DFT results

cubic Ba₆CmO₈ [Fm-3m, No. 225]
functional: r²SCAN
V/N: 21.6 Å³ per atom

tetragonal ordered InP₀.₂As₀.₈ [I-4m2, No. 119]
functional: SevenNet-l3i5+D3(BJ) (machine-learned potential)
bulk modulus: 56 GPa

orthorhombic LaNiRu [Imma, No. 74]
functional: r²SCAN
ρλ along the worst axis: 28.2 ×10⁻¹⁶ Ω m²
spin polarization of the current: -1 %

trigonal Mg₃Cu₂Zn₂P₄ [P-3m1, No. 164], CB electrons
functional: HSE06 with spin–orbit coupling
thermopower S with 1e+18 carriers/cm³ at 300 K: -95 μV K⁻¹
thermopower S with 1e+19 carriers/cm³ at 300 K: -272 μV K⁻¹
thermopower S with 1e+20 carriers/cm³ at 300 K: -117 μV K⁻¹
thermopower S with 1e+21 carriers/cm³ at 300 K: -26 μV K⁻¹

triclinic C₂₂H₁₆Cd₃N₃₀S₆ [P-1, No. 2]
functional: r2SCAN+rVV10 shifted to the HSE06 gap
refractive index in the long-wavelength limit: 1.80
ε_∞: 3.25
real part of the complex refractive index at 589 nm: 1.84
birefringence in the long-wavelength limit: 0.148
double refraction for 589 nm light: 0.161
Abbe number (ν_d): 29

K2Tl12O7 [P-3]
functional: r2SCAN+rVV10
mean K Bader volume: 19.8 Å3
mean Tl Bader volume: 28.6 Å3
mean O Bader volume: 13.5 Å3

Fe4MnRuPt4Ni2 [P4mm]
functional: r²SCAN
formation energy from the elements: -0.21 eV/atom

trigonal Sr₂H₃Br [P-3m1, No. 164]
functional: AFQMC
E_coh: 3.080 eV/atom

ZnTe, phosphorus incorporated on the tellurium sublattice
functional: HSE06
total magnetization for charge state q = -1: 0 μB

monoclinic ZnPbAsSb [Cc, No. 9], at the lattice parameters of ZnSnAsSb
functional: HSE06
remark: doubtful
computed min. direct gap: 0.202 eV

P4/nmm PrOI(001) on Ia-3 Mg3P2(110)
functional: r2SCAN+rVV10 with HSE06 band edges
remark: 4f levels left out
VBM of PrOI relative to Mg₃P₂: -1.59 eV
CBM of PrOI relative to Mg₃P₂: 0.50 eV

Mg14NiVO16 [P4/mmm]
functional: r2SCAN+U
ratio of bulk to shear moduli (K/G): 1.30
longitudinal speed of sound: 9.40 km/s
transverse elastic wave velocity v_t: 5.80 km/s
average speed of sound: 6.40 km/s
Debye temperature: 904 K
amorphous limit of the lattice thermal conductivity: 2.6 W/(m·K)

monoclinic K₃Tl₂O₄ [C2/c, No. 15]
functional: r²SCAN
DOS at the Fermi level (SOC included): 0.19 per eV per atom

monoclinic ZnCoSi₂O₆ [C2/c, No. 15]
functional: r2SCAN+U
root-mean-square displacement of Zn along one axis at 0 K: 0.043 angstrom
root-mean-square displacement of Co along one axis at 0 K: 0.042 angstrom
root-mean-square displacement of Si along one axis at 0 K: 0.040 angstrom
root-mean-square displacement of O along one axis at 0 K: 0.056 angstrom

chalcopyrite ZnGeP2 [I-42d], Zn on Ge's site
functional: r2SCAN with HSE06 band edges
unpaired electron count at charge 0: 0.00
unpaired electron count at charge -1: 1
unpaired electron count at charge -2: 0.00

trigonal CaMg₂Sb₂ [P-3m1, No. 164]
functional: r2SCAN with spin–orbit coupling
spin-orbit split-off energy: 0.66 eV
spin-splitting energy ΔE (VB): 0.00 meV
k-linear spin-splitting coefficient of the valence band: 0.00 eV Å
energy separation of the spin-split conduction bands: 0.00 meV
spin-splitting coefficient α for conduction electrons: 0.00 eV Å

CrFe2Pt [P4/mmm]
functional: r²SCAN
intensity reflection coefficient at 450 nm: 65 %
intensity reflection coefficient at 550 nm: 67 %
intensity reflection coefficient at 633 nm: 65 %
intensity reflection coefficient at 650 nm: 65 %

orthorhombic TlCoUSe₃ [Cmcm, No. 63]
functional: r2SCAN+rVV10
magnitude of the Co spin magnetic moment with spin-orbit coupling: 1.87 μB
magnitude of the U spin magnetic moment with spin-orbit coupling: 1.87 μB

NaNCO [Pm]
functional: HSE06
computed E_gap: 5.83 eV

trigonal VZrPtS₆ [P3m1, No. 156]
functional: rVV10+SOC
mean density of states in a window of roughly ±0.2 eV centred on E_F: 0.322 states/eV per atom
maximum local spin moment: 1.220 μB
largest absolute orbital contribution to an atom's magnetic moment: 0.022 μB

USb2O6 [C2/m], at 300 K
functional: r2SCAN+rVV10
cubic anharmonic force as a percentage of the harmonic force at classical thermal displacements: 16
percentage contribution of four-phonon processes to the scattering of heat-carrying phonons: 8
coherence contribution to lattice thermal conductivity in percent: 7

Na3Y(CO3)3 [Ama2]
functional: r²SCAN
remark: without LO-TO splitting
highest optical phonon frequency at Γ: 1587 cm^-1

ZnTe(110) [F-43m]/CdSnAs₂(110) [I-42d] heterostructure
functional: r2SCAN+rVV10 with dielectric-dependent hybrid r2SCAN band edges
remark: not checked against measurements
VBM of ZnTe relative to CdSnAs₂: -0.31 eV
CBM of ZnTe relative to CdSnAs₂: 1.80 eV

Cs2Ce2CdS6 [C2/m]
functional: r2SCAN+rVV10
cesium 5p occupation number per atom: 6.0
cesium 5p band centre (filled states only, valence band top at zero): -7.58 eV
cerium 5d occupation number per atom: 2.1
cerium 4f occupation number per atom: 1.0
cerium 4f band centre (filled states only, valence band top at zero): -0.53 eV
cadmium 4d occupation number per atom: 10

tetragonal Sc₂NiPdC [P4/mmm, No. 123]
functional: r²SCAN
electric field gradient (EFG) V_zz at carbon nuclei: -1.54 ×10²¹ V/m²
quadrupole asymmetry parameter for carbon: 0.00

orthorhombic Ag₂SnSeS₂ [Cmc2₁, No. 36], antisite sulfur on the selenium sublattice, at the defect's most favorable μ limit
functional: r2SCAN+rVV10 with HSE06 band edges
formation energy (E_F = E_g/2): 0.06 eV

beta-Mg₂P₂O₇, (110) surface, outermost layer 2 O, subsurface Mg
functional: r²SCAN
computed surface electronic gap: 5.94 eV

orthorhombic SrIrO₄ [Pbcm, No. 57]
functional: r²SCAN
average partial charge on strontium by Bader partitioning: 1.66 e
average partial charge on iridium by Bader partitioning: 2.24 e
average partial charge on oxygen by Bader partitioning: -0.98 e

rhombohedral Ga₂PSe [R3m, No. 160]
functional: r2SCAN+rVV10
formation energy from the elements: -0.57 eV/atom

PtS2 [R-3m]
functional: HSE06 with spin–orbit coupling
intrinsic σ/τ along the a axis at 900 K: 0.0025 ×10¹⁸ per Ω m s
undoped electrical conductivity over relaxation time along the c axis at 900 K: 0.0018 ×10¹⁸ per Ω m s

scheelite CeNbO₄
functional: r²SCAN
remark: the magnetic order is undecided
highest magnetic moment on any atom: 0.94 μB
magnetic polarization J: 0.14 T
energetic preference for ferromagnetism over the lowest-lying alternative ordering: 0.0 meV per magnetic atom

monoclinic Li₄NiRuO₆ [C2, No. 5]
functional: r2SCAN+U
bulk modulus: 113 GPa